Simulation summary

La2Y2Ge2O [I4/mmm] by DFT-r2SCAN -> energy above hull 1 meV/atom, cohesive energy 5.41 eV/atom, states at Fermi level 0.42 per eV per atom, unenhanced Sommerfeld coefficient 7.00 mJ/(mol K²), density 5.97 g/cm³